Calculated properties

| crystal | space group | case | method | result |
|---|---|---|---|---|
| NbVCrRu | P4mm, #99 | - | r2SCAN | net magnetic moment 0.01 μB/atom |
| BaBON | P2₁/c, #14 | - | r2SCAN | electron density of states mass 0.87 m_e; effective density of conduction states at 300 K 2e+19 per cm³; distance to the next conduction band 0.08 eV; hole mass 3.1 m_e; hole density of states mass 3.6 m_e; effective density of valence states at 300 K 1.7e+20 per cm³ |
| CdGa2HfO6 | P-3m1 | (11-20) surface, 6.8 Å film | r²SCAN+D3(BJ)-ATM | surface ionization energy 5.87 eV |
| BaBe₃O₄ | P6̄2c, #190 | - | an optimally tuned hybrid (PBE-based, with a spin-orbit correction) | theoretical excess of the least direct gap over the band gap, by the optimally tuned hybrid 0.07 eV |
| Cs₂LiAsS₄ | Fddd, #70 | - | r²SCAN + SOC | valence spin splitting 0.00 meV; valence spin splitting coefficient α 0.00 eV Å; conduction spin splitting 0.00 meV; conduction spin splitting coefficient α 0.00 eV Å |
| CaRhIrO6 | P-31c | - | r2SCAN | shear modulus 47.8 GPa; Young's modulus 125 GPa; Poisson ratio 0.31; density 6.24 g/cm³; hydrostatic bulk modulus 97.3 GPa; universal anisotropy index 0.72 |
| CaLa₂Pd₄Ge₃ | P4̄m2, #115 | - | r2SCAN | bulk modulus 91 GPa |
| Fe₅Co₃Pt₈ | Pm, #6 | neutral Co antisite on the Fe site (Co_Fe) (site 4 of 5), supercell size: 32 atoms | PBEsol | mean outward shift of the defect site's first shell of neighbours -0.010 Å; largest shift of a host atom 0.028 Å |
| WGe | P4/nmm, #129 | - | r2SCAN | elastic Debye temperature 431.3 K |
| IrRe₇Te₈Se₈Cl₃₂ | P1, #1 | - | HSE06+D3 | theoretical band gap with spin-orbit coupling 1.89 eV; density 4.77 g/cm³; energy above competing phases 37 meV/atom |
| Rb3YNp2Se6 | C2/m | - | r²SCAN+rVV10 | magnetisation 0.25 T |
| RbNaAsH | P3m1, #156 | - | r2SCAN | mean electron effective mass 0.25 m_e |